{"formula": "rhombohedral SrCeH6", "sg": "#166", "xc": "PBEsol", "total magnetic moment per formula unit [μB]": 0.14}
{"formula": "rhombohedral BiInTe", "sg": "#166", "xc": "r2SCAN+rVV10", "net moment [μB/formula unit]": 0.00}
{"formula": "monoclinic RbUBr4", "sg": "#15", "xc": "r2SCAN+U", "total magnetic moment per formula unit [μB]": 3.0}
{"formula": "PbMg3Cd8Zn4Te16", "sg": "I-4", "xc": "HSEsol", "net magnetic moment [μB/formula unit]": 0.00}
{"formula": "Au4SeS", "sg": "P4mm", "xc": "r2SCAN+D4", "total magnetic moment [μB per formula unit]": 0.00}
{"formula": "orthorhombic NdFeTe3", "sg": "#62", "xc": "r2SCAN+rVV10", "remark": "4f moments left out; the magnetic order is undecided", "total spin moment [μB/formula unit]": 3.04}
{"formula": "KAg3Te2", "sg": "C2/m", "xc": "r2SCAN+rVV10", "net magnetic moment [μB per formula unit]": 0.00}
{"formula": "Li2Si6O13", "sg": "Cc", "xc": "r2SCAN+rVV10", "magnetic moment [μB/formula unit]": 0.00}
{"formula": "cubic NiPS", "sg": "#198", "xc": "r2SCAN", "remark": "the magnetic order is undecided", "total spin moment [μB per formula unit]": 0.57}
{"formula": "tetragonal MnFe2Pd3", "sg": "#123", "xc": "WC", "remark": "another spin order may be lower", "magnetic moment [μB/formula unit]": 10.96}
{"formula": "rhombohedral Fe2MoO6", "sg": "#160", "xc": "r2SCAN", "magnetic moment [μB per formula unit]": 0.00}
{"formula": "CaGd2ThAs4", "sg": "R-3m", "xc": "r2SCAN+rVV10", "net moment per formula unit [μB]": 0.00}